Calculated properties

At the r²SCAN level, Hf6FeSi2 (P-62m) shows a calculated density of 11.7 g cm⁻³.
At the HSE03 level, Sn₂AgMgSr (I4̄m2, No. 119) (+1.5% uniaxial strain along [001]) shows a calculated band gap of 0.00 eV.
According to r2SCAN+rVV10, SnY₃Se₂ (C2/c, No. 15) has a density of states at the Fermi level with spin-orbit coupling of 0.27 per eV per atom.
At the r²SCAN level, VPd2 on GaN(000-1) shows an areal energy density of the interface of 0.94 J m-2.
At the r²SCAN level, MoTi (Cmm2, No. 35) shows a volume per atom of 16.1 Å³ per atom.
According to r²SCAN, MgCo2IrC (P4/mmm) has a d(log moment)/d(log volume) of 1.50 and a bulk modulus B of 186 GPa.
At the r2SCAN+SOC level, Na2PdP2O7 (C2/c) shows a hole-band spin splitting of 0.00 meV, a valence-band linear Rashba/Dresselhaus spin-splitting coefficient of 0.00 eV Å, a magnitude of the conduction-band spin splitting of 0.00 meV and a CB spin-splitting coefficient α of 0.00 eV Å.
According to BEEF-vdW, galenobismutite (Bi₂PbS₄) (remark: it relaxed far from the starting structure) has a ΔEf of -0.44 eV per atom.
According to r²SCAN, InCd₂CuS₄ (I4̄2m, No. 121) has an electron–LO-phonon coupling constant αe of 0.292, a binding energy of the electron polaron of 10 meV, an electron-polaron mass m_pol of 0.12 m₀, a Fröhlich electron-phonon coupling parameter for holes of 0.850, a hole polaron binding energy of 30 meV and an effective LO phonon energy ħω_LO of 35 meV.
At the r²SCAN level, IrRuMgO₆ (P3̄1c, No. 163) shows an average Bader volume of Mg of 4.3 Å^3, an average Bader volume of Ru of 10.1 Å^3, an average Bader volume of Ir of 11.2 Å^3 and an average Bader volume of O of 11.0 Å^3.
According to r²SCAN, Cd₃AgPd₂ (P4/mmm, No. 123) has a Drude plasma energy ħΩ_p of 7.31 eV, a root-mean-square Fermi velocity of 10.7 ×10⁵ m/s, a ρλ of 10.8 ×10⁻¹⁶ Ω m², a ħω_p,min of 6.78 eV, a plasma frequency along the direction where it is highest of 8.28 eV and a resistivity–mean free path product along the best axis of 9.54 ×10⁻¹⁶ Ω m².
According to r2SCAN with HSE06 band edges, an interstitial H atom in Ta₃La₂O₈S₂ (Pnnm, No. 58) (in the growth that favours it most) has a defect formation energy at the valence band maximum (q = +1) of 0.73 eV, a defect formation energy at the valence band maximum (q = 0) of 1.52 eV and a defect formation energy at the valence band maximum (q = -1) of 2.54 eV.
At the r²SCAN level, Ru₄SrAs₁₂ (Im3̄, No. 204) shows a perceptual lightness L* of 74, a CIELAB a* of -4, a CIELAB yellow-blue coordinate b* of -2 and a colour coordinate C* (CIELAB) of 5.
At the r²SCAN level, CoPt7 (Fm-3m) (no spin) shows a volume per atom of 14.7 Å³ per atom.
At the r²SCAN level, Ba3In2Sn9 (Immm) (remark: elastically unstable) shows a stiffness matrix element C11 of 45.1 GPa, a stiffness matrix element C12 of 35.2 GPa, a stiffness matrix element C13 of 32.6 GPa, a stiffness matrix element C22 of 53.4 GPa, a stiffness matrix element C23 of 28.7 GPa and a stiffness matrix element C33 of 40.7 GPa.
At the r2SCAN+rVV10 level, RhOsTh₄Te₂ (P2/m, No. 10) shows a Th 6d PDOS at EF (states/eV/Th atom) of 0.62, a Th 5f PDOS at EF (states/eV/Th atom) of 0.18, an Os 5d PDOS at EF (states/eV/Os atom) of 0.059, a Rh 4d PDOS at EF (states/eV/Rh atom) of 0.056, a Te 5s PDOS at EF (states/eV/Te atom) of 0.012 and a Te 5p PDOS at EF (states/eV/Te atom) of 0.061.
At the r2SCAN+rVV10 level, F-43m CdTe(111)A on R-3c Al2O3(0001), fit 3 shows a work of separation of 0.966 J m-2, a shortest distance across the interface of 2.44 angstrom and an interfacial dipole shift of -0.307 eV.
According to r2SCAN+U and HSE06, CrVF5 (C2/c) has a frequency ω of the strongest infrared-active mode of 552 cm⁻¹, a highest infrared intensity among the vibrational modes of 965 km/mol, a total intensity of the IR-active modes of 2531 km/mol and a highest polar LO phonon frequency of 734 cm⁻¹.
At the r2SCAN+rVV10 level, Sr₄P (Fdd2, No. 43) shows a stiffness matrix element C44 of 13.5 GPa, a stiffness matrix element C55 of 8.0 GPa and a stiffness matrix element C66 of 7.4 GPa.
According to a dielectric-dependent hybrid+SOC, SrZrO₃/Sr₀.₅Pb₀.₅HfO₃ grown on Sr₀.₅Pb₀.₅HfO₃(001) has a band offset VBM(SrZrO₃) − VBM(Sr₀.₅Pb₀.₅HfO₃) of -1.224 eV, a calculated energy gap of SrZrO₃ of 5.918 eV and a calculated energy gap of Sr₀.₅Pb₀.₅HfO₃ of 4.271 eV.
According to r2SCAN+rVV10, C12H10Cl2N6O8 (P-1) has an electron DOS mass mde of 7.5 m₀, a 300 K effective density of conduction-band states NC of 5.1e+20 cm^-3, an E_CB2 − E_CB1 of 0.18 eV, an effective mass (holes) of 6.6 m₀, a hole density-of-states effective mass of 8.5 m₀ and an effective valence band density of states (300 K) of 6.2e+20 cm^-3.
According to r2SCAN+rVV10, BiIn₂Se (I4₁/amd, No. 141) has an Im ε_inter at ħω = 3 eV of 17 and an Im ε_inter at ħω = 5 eV of 5.3.
According to r²SCAN, Al₈Zr₃Y (P3m1, No. 156) has a Drude plasma energy ħΩ_p of 2.45 eV, a root-mean-square Fermi velocity of 3.21 ×10⁵ m/s, a ρλ of 28.2 ×10⁻¹⁶ Ω m², a ħω_p,min of 2.41 eV, a plasma frequency along the direction where it is highest of 2.47 eV and a resistivity–mean free path product along the best axis of 26.9 ×10⁻¹⁶ Ω m².
According to r²SCAN, SnSc₂Te (101̄7) (R3̄m, No. 166) has a work function of 4.32 eV.
At the r²SCAN level, Co3NiPt12 (P4/mmm) shows a local magnetic moment on Ni of 0.96 Bohr magnetons.
At the r2SCAN+rVV10 level, SnOHBr (P4₂/nmc, No. 137) shows a ΔEf of -1.05 eV per atom.
At the GGA-PBEsol level, Nb5Ag (Cmmm) (+3% uniaxial strain along [100], other dimensions held) (remark: without LO-TO splitting) shows a highest optical phonon frequency at Γ of 223 cm⁻¹.
According to PBEsol+DMFT at 600 K, Os₂RuO₆ (Pnnm, No. 58) has a magnetic-ion character at the poorer band edge in DMFT, set to 0 if gapless or if a wide band determines the gap of 0.00 %.
At the r2SCAN+U level, CoNa₂GeO₄ (Pmn2₁, No. 31) (at 600 K) shows a κ-weighted median phonon group velocity for transport along the least conductive direction of 2.2 km s⁻¹ and a median τ of heat-carrying phonons along the direction of lowest κ of 7.6 ps.
At the WC level, ZnLaMg₂P₃ (P6₃/mmc, No. 194) shows a me* of 0.42 m₀.
According to r2SCAN+rVV10, Fm3̄m Pd (110) on a Pnma LaRhO₃ (100) substrate (remark: this method failed a lab check: work of separation) has a work of separation of 2.22 J m-2.
According to r²SCAN, AuCd-type IrMo has a one-dimensional r.m.s. amplitude of vibration of molybdenum atoms at 298 K of 0.052 angstrom and a one-dimensional r.m.s. amplitude of vibration of iridium atoms at 298 K of 0.048 angstrom.